First-principles data

crystal; space group; system; theory; remark; result
AgBiS2; R-3m; -; r²SCAN+rVV10 shifted to the HSE06 gap; -; "theoretical onset above band gap 0.76 eV; onset of direct absorption at 10 per μm 2.87 eV; direct absorption at 589 nm 0.00 per μm; efficiency of an ideal solar cell 0.5 μm thick by direct absorption 6.1 %"
delafossite AgRhO2; No. 166; (01-12) surface, O-terminated, with AgRh beneath; r2SCAN; -; "filled surface states above valence top 0.31 eV; tensile surface stress averaged over directions 0.4 N/m"
WMo3; Fm-3m; (110) surface, 8.9 Å film; r²SCAN+SOC; -; work function 4.70 eV
RhGaGe; No. 216; -; r2SCAN; -; formation energy -0.37 eV/atom
Nb3S5; No. 1; -; r²SCAN + spin-orbit coupling; The undoped crystal's own electrons and holes change the coefficient by 10 μV/K or more up to 10²⁰ per cm³ at 300 K, up to 10²⁰ at 600 K and up to 10²¹ at 900 K, and the second set's often at heavier doping and lower temperature too. Those values hang on the overlap, and on giving electrons and holes the same relaxation time. r2SCAN can close a real gap. HSE06 gives these bands no gap; "undoped Seebeck coefficient (best conducting, 300 K) 18 μV/K; undoped Seebeck coefficient (best conducting, 600 K) 31 μV/K; undoped Seebeck coefficient (best conducting, 900 K) 67 μV/K; undoped Seebeck coefficient (second, 300 K) -43 μV/K; undoped Seebeck coefficient (second, 600 K) 1 μV/K; undoped Seebeck coefficient (second, 900 K) 34 μV/K"
Sc2Ir5GaSi2; P4/mbm; -; r2SCAN; -; "absorption of a small sphere in water (400 to 700 nm) 15 μm²/μm³; absorption of a small sphere in water (700 to 1350 nm) 3.4 μm²/μm³"
LaHfZrIr2; I-4m2; -; r2SCAN; -; "plasma frequency 3.53 eV; rms Fermi velocity 3.85 ×10⁵ m/s; resistivity times mean free path 16.0 ×10⁻¹⁶ Ω m²; lowest plasma frequency 3.02 eV; highest plasma frequency 3.76 eV; resistivity times mean free path along best axis 14.4 ×10⁻¹⁶ Ω m²"
LiMgSc5V2N8; No. 160; -; r2SCAN; -; "density 4.23 g/cm³; energy above competing phases 100 meV/atom; cohesive energy 5.83 eV/atom; states at Fermi level 0.14 per eV per atom"
Ag3CuSe2; No. 72; -; r2SCAN; -; "hole mass (along c) 0.74 m_e; hole mass (along b) 0.85 m_e; hole mass (along a) 2.5 m_e"
a-AlBSiOx (Al:B:Si = 57:35:8); -; -; r²SCAN+rVV10; a learned potential made the glass; "Cahill-Pohl minimum thermal conductivity at 300 K 1.3 W/(m K); Cahill-Pohl minimum thermal conductivity at high temperature 1.7 W/(m K); longitudinal speed of sound 6.96 km/s; transverse speed of sound 4.00 km/s"
Mg2PbS3; P-3m1; -1% biaxial strain in the (0001) plane; PET-OMAD-S (machine-learned potential); -; "mean lattice thermal conductivity at 300 K 2.562 W/(m K); lattice thermal conductivity across the c axis at 300 K 2.786 W/(m K); lattice thermal conductivity along the c axis at 300 K 2.113 W/(m K); mean lattice thermal conductivity at 300 K with a single isotope of each element 2.580 W/(m K)"
Zn0.8125Cd0.1875S0.625Te0.375/ZnSe heterojunction, (110) orientation, at the in-plane lattice constant of GaAs; -; -; HSE06 + spin-orbit coupling; -; "electron barrier from the first layer into the second 0.005 eV; hole barrier from the first layer into the second 0.439 eV; theoretical first layer's gap 1.874 eV; theoretical second layer's gap 2.318 eV"